According to r2SCAN, Nb4VRu5 (P4/mmm) has an average imaginary part of the interband relative permittivity (800–2500 nm) of 42.

According to r2SCAN, tetragonal AgAuSn$_{4}$ (I$\bar{4}$m2) has an average imaginary part of the interband relative permittivity (800–2500 nm) of 85.

According to r2SCAN, rhombohedral Al$_{2}$BaZn (R$\bar{3}$m) has an average imaginary part of the interband relative permittivity (800–2500 nm) of 19.

At the r2SCAN level, orthorhombic AlAu$_{5}$ (Cmmm) shows an average imaginary part of the interband relative permittivity (800–2500 nm) of 32.

At the r2SCAN level, monoclinic Au$_{11}$BaZn (C2/m) shows an average imaginary part of the interband relative permittivity (800–2500 nm) of 44.

At the r2SCAN level, orthorhombic Er$_{7}$Ni$_{2}$Te$_{2}$ (Imm2) shows an average imaginary part of the interband relative permittivity (800–2500 nm) of 26.

According to r2SCAN, rhombohedral GeScSeY (R3m) has an average imaginary part of the interband relative permittivity (800–2500 nm) of 14.

At the r2SCAN level, tetragonal Au$_{2}$GaPd (P4/mmm) shows an average imaginary part of the interband relative permittivity (800–2500 nm) of 18.

At the r2SCAN level, orthorhombic Au$_{6}$PdZn$_{5}$ (Cmmm) shows an average imaginary part of the interband relative permittivity (800–2500 nm) of 37.

According to r2SCAN, hexagonal ScSn$_{2}$YZn$_{2}$ (P6$_{3}$/mmc) has an average imaginary part of the interband relative permittivity (800–2500 nm) of 22.

According to r2SCAN, hexagonal Al$_{3}$BaCa$_{2}$Ga$_{2}$ (P6$_{3}$/mmc) has an average imaginary part of the interband relative permittivity (800–2500 nm) of 33.

According to r2SCAN, tetragonal Al$_{4}$InRhSc (P4/mmm) has an average imaginary part of the interband relative permittivity (800–2500 nm) of 19.

According to r2SCAN, tetragonal AlCaPt$_{2}$Sc (I$\bar{4}$m2) has an average imaginary part of the interband relative permittivity (800–2500 nm) of 24.

At the r2SCAN level, tetragonal AlHf$_{2}$W (P4/mmm) shows an average imaginary part of the interband relative permittivity (800–2500 nm) of 20.

According to r2SCAN, tetragonal Cu$_{2}$InY$_{3}$ (P4/mmm) has an average imaginary part of the interband relative permittivity (800–2500 nm) of 23.

At the r2SCAN level, monoclinic Al$_{2}$La$_{3}$Si$_{2}$ (C2/m) shows an average imaginary part of the interband relative permittivity (800–2500 nm) of 31.

At the r2SCAN level, tetragonal Co$_{4}$SnTi$_{3}$ (P4/mmm) shows an average imaginary part of the interband relative permittivity (800–2500 nm) of 16.

According to r2SCAN, tetragonal CoNb$_{4}$P (P4/mcc) has an average imaginary part of the interband relative permittivity (800–2500 nm) of 48.

At the r2SCAN level, trigonal AgAl$_{2}$CaGa$_{2}$ (P$\bar{3}$m1) shows an average imaginary part of the interband relative permittivity (800–2500 nm) of 24.

At the r2SCAN level, tetragonal BaCu$_{5}$GaP$_{2}$ (P4/mmm) shows an average imaginary part of the interband relative permittivity (800–2500 nm) of 14.

According to r2SCAN, Sc4Pt3Al16 (P4/mmm) has an average imaginary part of the interband relative permittivity (800–2500 nm) of 31.

According to r2SCAN, orthorhombic Rh$_{2}$Sb$_{2}$Sc (Pmmn) has an average imaginary part of the interband relative permittivity (800–2500 nm) of 27.

According to r2SCAN, tetragonal B$_{2}$Ir$_{5}$La$_{2}$Mg (P4/mbm) has an average imaginary part of the interband relative permittivity (800–2500 nm) of 28.

According to r2SCAN, La4CoInBi (Cmcm) has an average imaginary part of the interband relative permittivity (800–2500 nm) of 29.